Computed values

| crystal | symmetry | system | method | remark | result |
|---|---|---|---|---|---|
| TbSF | #129 | nitrogen at the sulfur position | r2SCAN with HSE06 band edges | 4f levels left out | transition level above valence band (+2/+1) 0.68 eV; transition level below conduction band (+2/+1) 1.49 eV; transition level above valence band (+1/-1) 0.82 eV; transition level below conduction band (+1/-1) 1.36 eV |
| LiB₁₃C₂ | #74 | aluminum at the carbon position | hybrid DFT (HSE06) | - | transition level above valence band (+1/0) 1.11 eV; transition level below conduction band (+1/0) 2.28 eV; transition level above valence band (0/-1) 2.05 eV; transition level below conduction band (0/-1) 1.35 eV |
| BaZrN₂ | #129 | oxygen at the nitrogen position, on the 2c site with fractional coordinates (0.25, 0.25, 0.68) | hybrid DFT (HSE06) | - | transition level above valence band (+1/0) 2.07 eV; transition level below conduction band (+1/0) 0.00 eV |
| HfO2 | Pca21 | F on O's site, site 4a at 0.13 0.43 0.36 | DD-RSH-CAM | further charges may be stable | transition level above valence band (+1/-1) 6.22 eV; transition level below conduction band (+1/-1) 0.97 eV |
| α-Al2O3 | R-3c | Hf on Al's site next to N on O's site | hybrid DFT (HSE06) | - | transition level above valence band (-1/-2) 7.77 eV; transition level below conduction band (-1/-2) 0.33 eV |
| zinc-blende boron nitride | - | complex formed by silicon at the boron position and sulfur at the nitrogen position | hybrid DFT (HSE06) | - | transition level above valence band (+2/+1) 4.23 eV; transition level below conduction band (+2/+1) 1.57 eV; transition level above valence band (+1/0) 4.67 eV; transition level below conduction band (+1/0) 1.12 eV |
| pyrite-type SiN₂ | - | hydrogen in an interstitial position | hybrid DFT (HSE06) | - | transition level above valence band (+1/-1) 2.55 eV; transition level below conduction band (+1/-1) 4.18 eV |
| AgScSe₂ | #164 | nitrogen at the selenium position | r2SCAN with HSE06 band edges | - | transition level above valence band (0/-1) 0.01 eV; transition level below conduction band (0/-1) 1.51 eV |
| Ca₂GeSiN₄ | #82 | calcium-on-germanium antisite | r2SCAN with HSE06 band edges | - | transition level above valence band (+4/+3) 0.37 eV; transition level below conduction band (+4/+3) 4.64 eV; transition level above valence band (+3/+1) 0.46 eV; transition level below conduction band (+3/+1) 4.55 eV; transition level above valence band (+1/0) 0.99 eV; transition level below conduction band (+1/0) 4.02 eV |
| dicalcium stannate | #74 | interstitial oxygen | r2SCAN with HSE06 band edges | further charges may be stable | transition level above valence band (0/-2) 2.78 eV; transition level below conduction band (0/-2) 0.96 eV |
| Na₈Ga₂O₇ | #14 | sodium-on-gallium antisite, Wyckoff 4e, x = 0.19, y = 0.72, z = 0.15 | DD-RSH-CAM | - | transition level above valence band (0/-1) 3.51 eV; transition level below conduction band (0/-1) 2.80 eV; transition level above valence band (-1/-2) 4.08 eV; transition level below conduction band (-1/-2) 2.23 eV |
| MgZn₂S₃ | #44 | interstitial sulfur | r2SCAN with HSE06 band edges | further charges may be stable | transition level above valence band (+2/0) 0.35 eV; transition level below conduction band (+2/0) 3.34 eV; transition level above valence band (0/-2) 3.39 eV; transition level below conduction band (0/-2) 0.30 eV |
| CsPrS₂ | #166 | vacancy on the sulfur sublattice | hybrid DFT (HSE06) | further charges may be stable; 4f levels left out | transition level above valence band (+2/+1) 2.20 eV; transition level below conduction band (+2/+1) 0.81 eV |
| InGeO3 | P-31m | O vacancy | hybrid DFT (HSE06) | - | transition level above valence band (+2/+1) 1.20 eV; transition level below conduction band (+2/+1) 1.54 eV; transition level above valence band (+1/0) 1.26 eV; transition level below conduction band (+1/0) 1.47 eV |
| BaSiN2 | Cmce | K on Ba's site | r2SCAN with HSE06 band edges | further charges may be stable | transition level above valence band (0/-1) 0.36 eV; transition level below conduction band (0/-1) 3.76 eV |
| SbSe2 | C2/m | Br on Se's site, site 4i at 0.35 0 0.4 | r2SCAN+rVV10 with HSE06 band edges | further charges may be stable | transition level above valence band (+1/-1) 1.14 eV; transition level below conduction band (+1/-1) 0.07 eV |
| WO₃ glass | - | molybdenum at the tungsten position, ⟨…⟩ over sites | hybrid DFT (HSE06) | this method failed its lab check; a learned potential made the glass; the carrier often lies away from the defect | transition level above valence band (-2/-3) 3.61 eV; transition level below conduction band (-2/-3) 0.15 eV; transition level above valence band (0/-2) 3.42 eV; transition level below conduction band (0/-2) 0.35 eV; transition level above valence band (-1/-3) 3.60 eV; transition level below conduction band (-1/-3) 0.17 eV |
| indium gallium zinc oxide | #10 | complex formed by tungsten at the indium position and fluorine at the oxygen position, chemically ordered alloy | PBE0 | - | transition level above valence band (+3/+2) 2.81 eV |
| PdGeO₄ | #12 | hydrogen in an interstitial position | hybrid DFT (HSE06) | further charges may be stable | transition level above valence band (+1/0) 2.21 eV; transition level below conduction band (+1/0) 0.90 eV |
| SrMg₂Sb₂ | #164 | vacancy on the antimony sublattice | DD-RSH-CAM | further charges may be stable | transition level above valence band (+1/0) 1.59 eV; transition level below conduction band (+1/0) 0.02 eV |
| Tb3CuSiSe7 | P63 | Al on Si's site | r2SCAN with HSE06 band edges | 4f levels left out | transition level above valence band (0/-1) 0.04 eV; transition level below conduction band (0/-1) 2.31 eV |
| α-quartz silicon dioxide | - | complex formed by hydrogen in an interstitial position and carbon at the silicon position | hybrid DFT (HSE06) | - | transition level above valence band (+1/-1) 4.95 eV; transition level below conduction band (+1/-1) 2.83 eV |
| strontium metagermanate | #2 | fluorine at the oxygen position, 2i position, fractional coordinates 0.04, 0.41, 0.4 | r2SCAN with HSE06 band edges | - | transition level above valence band (+1/-1) 3.73 eV; transition level below conduction band (+1/-1) 1.52 eV |
| K₂ThSeS₂ | #12 | vacancy on the thorium sublattice | r2SCAN+rVV10 with HSE06 band edges | further charges may be stable | transition level above valence band (-3/-4) 2.28 eV; transition level below conduction band (-3/-4) 1.39 eV |